First-principles data

B2 nickel monoaluminide was studied in DFT-r2SCAN, where its cell volume V (Z = 1) equals 23.54 Å³.

Within MACE-MPA-0 (machine-learned potential), Nb₃Fe₃Ni₃In₂Ga in No. 44 is found to have a cell volume V (Z = 2) of 343.2 Å³.

Within DFT-r2SCAN, V₂ReNi in No. 225 is found to have a cell volume V (Z = 4) of 210.4 Å³.

Ta₆C₂N in No. 149 was studied in PET-MAD-S 1.6 (machine-learned potential), where its cell volume V equals 122.5 Å³ and its number of atoms in the cell equals 9.

C₁₂H₁₂Br₂Cl₂AuN₂ in No. 2 was studied in HSE06+D3(BJ), where its cell volume V equals 382.6 Å³ and its number of atoms in the cell equals 31.

SrGe₃Si in No. 107 was studied in DFT-HSE06, where its cell volume V (10 atoms) equals 215.5 Å³ and its volume per atom equals 21.55 Å³.

Within DFT-PBE, NaLaTi₂S₆ in No. 38 is found to have a cell volume V (Z = 2) of 439.2 Å³.

HgF2 in Fm-3m was studied in SOGGA, where its cell volume V (12 atoms) equals 170.0 Å³ and its volume per atom equals 14.16 Å³.

Within DFT-r2SCAN, FeNiSb2 in P-3m1 is found to have a cell volume V of 72.48 Å³, a number of formula units Z of 1 and a volume per atom of 18.12 Å³.

PdTaNbSe₆ in No. 8 was studied in r2SCAN+rVV10, where its cell volume V equals 400.4 Å³ and its number of atoms in the cell equals 18.

NaCa₂AlSe₄ in No. 121 was studied in DFT-PBEsol, where its cell volume V (Z = 2) equals 455.7 Å³.

Pb₄SnTe₅ in No. 166 was studied in DFT-r2SCAN, where its cell volume V (hexagonal axes, 30 atoms) equals 1032 Å³.